DFT results

Zr3Si in P4_2/n, (110) face, 7.7-Å-thick slab; PBEsol; surface energy per unit area 1.93 J m-2
MgSi in P-1, (010) face, 11.5-Å-thick slab; r²SCAN; surface energy per unit area 0.76 J m-2
cubic K2SiF6 in Fm-3m, (110) surface, 11.4 Å film; PBEsol; surface energy per unit area 0.18 J m-2
ZrSi2 in Cmcm, (010) face; r²SCAN+rVV10; surface energy per unit area 2.06 J m-2
Cd2P3I in C2/c, (001) face, 7.4-Å-thick slab; PBE (remark: doubtful: it includes the strain energy of another functional's geometry); surface energy per unit area 0.56 J m-2
CdHgSTe in R3m, (11-20) face, 8.7-Å-thick slab; PBEsol; surface energy per unit area 0.19 J m-2
Ba4Pd5P3 in P1, (100) surface; r²SCAN; surface energy per unit area 0.59 J m-2
ZrTe in P-6m2, (11-22) surface; r²SCAN+rVV10; surface energy per unit area 1.41 J m-2
MgGeN2 in P3m1, (11-20) face, 16.0-Å-thick slab; r²SCAN; surface energy per unit area 1.16 J m-2
AcPd2Al in R-3m, (0001) face; r²SCAN; surface energy per unit area 1.19 J m-2
Pb7Ge2Te10 in R-3m, (0001) face; r²SCAN; surface energy per unit area 0.10 J m-2
ScInN2 in P4/mmm, (110) face, 6.8-Å-thick slab; revPBE (remark: doubtful: it includes the strain energy of another functional's geometry); surface energy per unit area 0.74 J m-2
Mg3ZnO4 in I4/mmm, (100) face, 8.5-Å-thick slab; PBE; surface energy per unit area 0.81 J m-2
LiLu2Ru in Fm-3m, (100) face; r²SCAN+rVV10; surface energy per unit area 1.34 J m-2
ThBi2 in P4/nmm, (110) face; r²SCAN+rVV10; surface energy per unit area 0.92 J m-2
BaSc2Ga2 in I4/mmm, (001) surface, another cut; PBE; surface energy per unit area 0.76 J m-2
wolframite InTaO4 in P2/c, (010) face, 11.6-Å-thick slab; MACE-MPA-0+D3(BJ) (machine-learned potential); surface energy per unit area 1.07 J m-2
Sc2Au2Sn in P4/mbm, (101) face; r²SCAN; surface energy per unit area 1.27 J m-2
Mo, (111) face, 4.5-Å-thick slab; PBE (remark: doubtful: it includes the strain energy of another functional's geometry); surface energy per unit area 3.01 J m-2 [lab value: Mo (bcc, Im-3m): mean surface energy = 2.2 J/m²]
FeB-type TiSi in Pnma, (010) face, 9.1-Å-thick slab; PBE (remark: doubtful: it includes the strain energy of another functional's geometry); surface energy per unit area 1.92 J m-2
InAlNSb in P3m1, (11-20) surface, 7.8 Å film; WC; surface energy per unit area 0.28 J m-2
GaP, (110) face, 3.8-Å-thick slab; r²SCAN; surface energy per unit area 0.71 J m-2 [lab value: surface energy = 1.9 J/m² (zinc-blende, (110) face)]
YPtSb in F-43m, (100) face; r²SCAN; surface energy per unit area 1.20 J m-2
Ba3MgTe2S3 in P6_3/mcm, (10-10) face; r²SCAN+rVV10; surface energy per unit area 0.38 J m-2